- ferric oxide in Imm2, no. 44: HSE06 maximum local magnetic moment 3.65 Bohr magnetons, net magnetization 0.00 T, energy by which FM order is favored over the best competing order -346 meV per magnetic atom; vs expt.: Fe2O3 (hematite, R-3c): ordered moment = 4.9 μB (for Fe, bulk); Fe2O3 (γ, inverse spinel, Fd-3m): saturation magnetisation = 0.519 T
- MgHfZn17 in R3m, no. 160: r²SCAN bare conduction-electron plasma energy Ep 4.00 eV, position of the lowest plasmon resonance 12.67 eV, −Re(ε)/Im(ε) at a wavelength of 633 nm 0.04, solar absorptance of an opaque sample 31 %, luminous transmittance of a 10 nm thick film 10 %, hyperbolic bandwidth 0.00 eV
- Sc6Sb2TeSe3 in C2/m, no. 12: r²SCAN electronic density of states at the Fermi level N(EF) 0.49 per eV per atom
- La2CrO2Se2 in P-1, no. 2: r²SCAN specific heat at constant volume at 298 K 0.302 J g⁻¹ K⁻¹
- WMoSe2S2 in P-6m2, no. 187, substitutional fluorine on the selenium site: r2SCAN+rVV10 with HSE06 band edges luminescence band width at 300 K for capture of a hole by the defect with charge 0 0.33 eV
- MgUF6 in Fm-3m: r2SCAN+U shifted to the HSE06 gap long-wavelength limit of the optical refractive index n∞ 1.41, optical permittivity ε_opt 2.00, refractive index at 589 nm 1.42, Abbe coefficient 68, photon energy at which the direct absorption coefficient reaches 1 μm⁻¹ 6.81 eV, calculated onset energy in excess of the band gap Eg 3.20 eV
- 2H-molybdenum ditelluride, holes: r2SCAN with spin–orbit coupling (remark: The undoped crystal's own electrons and holes change the coefficient by 10 μV/K or more up to 10¹⁹ per cm³ at 900 K, and the second set's often at heavier doping and lower temperature too. Those values, of which some even have their sign reversed, hang on the gap, and on giving electrons and holes the same relaxation time. r2SCAN usually makes a gap too narrow. HSE06 gives these bands a gap of 1.15 eV) thermoelectric power at 600 K and a carrier density of 1e+18 cm⁻³ 679 uV/K, thermoelectric power at 600 K and a carrier density of 1e+19 cm⁻³ 489 uV/K, thermoelectric power at 600 K and a carrier density of 1e+20 cm⁻³ 294 uV/K, thermoelectric power at 600 K and a carrier density of 1e+21 cm⁻³ 124 uV/K
- Ca2CuZn2Sb3 in P63/mmc, no. 194: r2SCAN+rVV10 electronic density of states at the Fermi level N(EF) 0.010 per eV per atom
- La2CSe in R-3m: r²SCAN selenium 4p band centre (filled states only, Fermi level at zero) -2.99 eV
- a-P0.7Si0.3O2.01N0.22 on GaN: r²SCAN (remark: a learned potential made the glass) density of the dielectric 1.985 g/cm³, optical dielectric constant of the insulator 2.076
- In4Se in I4/m, no. 87: r2SCAN+rVV10 plasma frequency 6.20 eV, RMS Fermi velocity 9.90 ×10⁵ m/s, ρ0λ product 13.4 ×10⁻¹⁶ Ω m², min. plasma freq. 5.74 eV, maximum plasma frequency 7.04 eV, resistivity scaling figure of merit ρλ for the best axis 10.7 ×10⁻¹⁶ Ω m²
- zinc blende GeSi in F-43m, no. 216, substitutional boron on the germanium site: r2SCAN with HSE06 band edges ε(0/1−) − Ev 0.03 eV, Ec − ε(0/1−) 1.07 eV
- P4mm BaTiO3 (110)/Imma NiFe2O4 (100) [spinel (110)]: r2SCAN+rVV10 W_sep 2.56 J/m², closest atomic contact across the interface 1.89 Å, interface dipole barrier -0.937 eV
- Ba2YGeTe5 in Cmc21, no. 36: r2SCAN+rVV10 plasma frequency 1.76 eV, RMS Fermi velocity 8.12 ×10⁵ m/s, ρ0λ product 130 ×10⁻¹⁶ Ω m², min. plasma freq. 0.08 eV, maximum plasma frequency 3.04 eV, resistivity scaling figure of merit ρλ for the best axis 43.8 ×10⁻¹⁶ Ω m²
- Sc6BiAs2Se3 in C2/m, no. 12: r²SCAN ratio of absorption cross-section to particle volume for a small sphere suspended in water at wavelengths of 400 to 700 nm 14 μm²/μm³, ratio of absorption cross-section to particle volume for a small sphere suspended in water at wavelengths of 700 to 1350 nm 13 μm²/μm³
- Tl3Ca2USe6 in C2/m, no. 12: r2SCAN+rVV10 one-dimensional rms displacement of Tl atoms at 298 K 0.155 Å, one-dimensional rms displacement of Ca atoms at 298 K 0.113 Å, one-dimensional rms displacement of U atoms at 298 K 0.089 Å, one-dimensional rms displacement of Se atoms at 298 K 0.110 Å
- V-terminated V3Si (111) covered by Cu (111): r2SCAN+rVV10 W_sep 3.42 J/m², adhesion work (no more than twice the surface energy of the metal) 3.42 J/m², equilibrium wetting angle θeq 32 °, interfacial distance 1.90 Å
- Sc3RhC4 in C2/m, (010) surface, ending in Sc over 2 C: r²SCAN surface formation energy 1.93 J/m²
- LiMnTe2 in Pbcn: r²SCAN formation enthalpy -0.69 eV per atom
- HfTi2N4 in Fd-3m, no. 227: G0W0 with spin-orbit coupling calculated bandgap energy 1.20 eV
- Y11Pt4Zn9 in Cmmm: r²SCAN mean net atomic charge of Y from Bader analysis 1.57 e, mean net atomic charge of Pt from Bader analysis -1.90 e, mean net atomic charge of Zn from Bader analysis -1.07 e
- Hf4NbC4 in I4/m, no. 87, biaxial ε∥ = -1%, (001) plane: r²SCAN DOS within ~0.2 eV of EF 0.443 states/eV per atom, energy relative to the unstrained structure 3.894 meV/atom, mean in-plane stress σ∥ (positive = tensile) -4.440 GPa
- Sn5S2Br6 in C2/m, no. 12: r2SCAN with spin–orbit coupling r2SCAN band gap with spin-orbit coupling 1.60 eV
- NaBa3Ir2O9 in P63/mmc, no. 194: r²SCAN E_above_hull 0.0 meV/atom, atomisation energy per atom 5.10 eV per atom, density ρ 7.38 g/cm³, formation energy with SOC -1.976 eV per atom
- Zr3Pd2Zn in P4mm: r²SCAN formation enthalpy -0.51 eV per atom
- RbPbMoO5 in C2/c, no. 15: r²SCAN volume per atom 18.9 Å^3/atom
- CuIn2AsSe2 in I-4m2: WC frequency of the lowest Γ-point optical mode (negative values denote imaginary frequencies) 38.98 cm-1
- AgPd2S3 in P-3m1: r²SCAN EFG Vzz (Ag) -2.39 ×10²¹ V/m², EFG asymmetry parameter η at the Ag site 0.00, EFG Vzz (S) 4.85 ×10²¹ V/m², EFG asymmetry parameter η at the S site 0.99, S quadrupolar coupling magnitude 8.14 MHz, highest ν_NQR(S) 4.69 MHz
- Hf4Mn in I4/m, no. 87: r²SCAN electronic density of states at the Fermi level N(EF) 0.81 per eV per atom
- CsLiBeH4 in P21/m: r²SCAN r2SCAN band gap before spin-orbit correction 4.62 eV
- Li2CuUSe4 in P2/m, no. 10: r²SCAN net spin moment 0.00 Bohr magnetons per atom
- lead tetraborate in Pmn21, no. 31: PET-MAD (a learned potential that was trained on r2SCAN), at its own relaxed structure and not DFT's formation enthalpy -2.44 eV per atom; vs expt.: formation enthalpy = -2858 kJ/mol (298 K)